First-principles data

Crystal; Symmetry; Functional; Result
InB5N3P3; Amm2; r2SCAN+rVV10; "unit-cell volume 324.9 Å³; number of formula units Z 2"
C16H14CdN4O2Se2; P21/c; r2SCAN+rVV10; "unit-cell volume 901.7 Å³; number of formula units Z 2"
CdZnSeS; P222; r²SCAN; unit-cell volume (16 atoms) 382.4 Å³
Heusler Rh2MnGe; Fm-3m; GGA-PBEsol; "unit-cell volume 213.8 Å³; number of formula units Z 4; volume per atom 13.36 Å³"
LiZr2Te3; R3m; HSE; "unit-cell volume (hexagonal axes) 435.4 Å³; number of formula units Z 3"
Mg7ZnSeTe7; Pmm2; optPBE-vdW; "unit-cell volume 526.6 Å³; number of formula units Z 1; volume per atom 32.91 Å³"
NaPd2AuSb; P4/nmm; GGA-PBE; "unit-cell volume (10 atoms) 211.1 Å³; volume per atom 21.11 Å³"
Li2BiI2; P-3m1; r2SCAN+rVV10; "unit-cell volume 333.1 Å³; number of atoms in the cell 10"
Si4As7N; R3; GGA-PBEsol; unit-cell volume (hexagonal axes, 36 atoms) 602.5 Å³
Ba8PdAu2In; P2/m; r²SCAN; unit-cell volume (12 atoms) 606.5 Å³
In4As3Sb; I-42m; PBE+D3(BJ); unit-cell volume (16 atoms) 486.6 Å³
Ruddlesden–Popper Ba3Zr2O7; -; r²SCAN; "unit-cell volume 386.2 Å³; number of formula units Z 2"
Cd4PbS5; R3m; GGA-PBEsol; "unit-cell volume (hexagonal axes) 794.4 Å³; number of atoms in the cell 30; volume per atom 26.48 Å³"
TiRuAl; I4mm; GGA-PBEsol; "unit-cell volume 86.68 Å³; number of formula units Z 2; volume per atom 14.45 Å³"
Al5As3Sb2; Imm2; SCAN; "unit-cell volume 505.2 Å³; number of formula units Z 2; volume per atom 25.26 Å³"
RhAg6Au2; Immm; r²SCAN; "unit-cell volume 304.7 Å³; number of atoms in the cell 18"